Q: What does r²SCAN+rVV10 give for the orthorhombic lanthanum rhodate (001)/tetragonal AlInP$_{2}$(100) [zincblende (110)] interface?
A: The work of separation per unit area is 2.65 J m⁻², the minimum interfacial distance is 1.81 angstrom and the dipole-induced potential shift at the interface is -1.26 eV.

Task: estimate the r²SCAN+rVV10 result for the cubic thorium(IV) phosphide (110)/cubic boron phosphide (110) interface.
Answer: work of separation per unit area 1.81 J m⁻², minimum interfacial distance 1.94 angstrom and dipole-induced potential shift at the interface -0.962 eV

Task: estimate the r²SCAN+rVV10 result for the hexagonal chromium aluminum carbide (10$\bar{1}$0)/cubic titanium nitride (100) interface.
Answer: work of separation per unit area 1.25 J m⁻², minimum interfacial distance 1.93 angstrom and contact potential V$_{c}$ 1.62 eV

Task: estimate the r²SCAN+rVV10 result for the hexagonal hafnium(10$\bar{1}$1)/hexagonal InGaO$_{3}$(10$\bar{1}$0) interface (remark: this method failed a lab check: work of separation).
Answer: work of separation per unit area 4.57 J m⁻²

Q: What does r²SCAN+rVV10 give for the trigonal magnesium chloride (0001)/orthorhombic zinc orthostannate (011) [spinel (111)] interface, fit 2?
A: The work of separation per unit area is 0.247 J m⁻², the minimum interfacial distance is 3.20 angstrom and the dipole-induced potential shift at the interface is -0.209 eV.

Q: What does r²SCAN+rVV10 give for I4/mcm Cr5B3(101) on I-42d ZnSnP2(100) (remark: this method failed a lab check: work of separation)?
A: The work of separation per unit area is 3.03 J m⁻².

Task: estimate the r²SCAN+rVV10 result for the hexagonal LiPd(0001)/hexagonal BaAg$_{5}$(0001) interface.
Answer: work of separation per unit area 2.39 J m⁻², minimum interfacial distance 2.62 angstrom and contact potential V$_{c}$ 2.23 eV

Q: What does r²SCAN+rVV10 give for the cubic copper(I) iodide (110)/cubic lanthanum aluminate (110) interface?
A: The work of separation per unit area is 0.454 J m⁻², the minimum interfacial distance is 1.88 angstrom and the dipole-induced potential shift at the interface is 0.217 eV.

Task: estimate the r²SCAN+rVV10 result for F-43m BP(110) on C2/c Ta2O5(110).
Answer: work of separation per unit area 0.801 J m⁻², minimum interfacial distance 1.48 angstrom and dipole-induced potential shift at the interface 1.35 eV

Q: What does r²SCAN+rVV10 give for the tetragonal Mg$_{2}$NF(001)/cubic potassium telluride (111) interface?
A: The work of separation per unit area is 0.309 J m⁻², the minimum interfacial distance is 2.64 angstrom and the dipole-induced potential shift at the interface is 0.885 eV.

Q: What does r²SCAN+rVV10 give for the cubic tin telluride (100)/monoclinic tantalum oxynitride (11$\bar{1}$) interface?
A: The work of separation per unit area is 0.670 J m⁻², the minimum interfacial distance is 2.15 angstrom and the dipole-induced potential shift at the interface is -0.454 eV.

Task: estimate the r²SCAN+rVV10 result for Pm-3n Mo3Ga(100) on Cmc21 Rb2S3(010) (remark: this method failed a lab check: work of separation).
Answer: work of separation per unit area 2.64 J m⁻²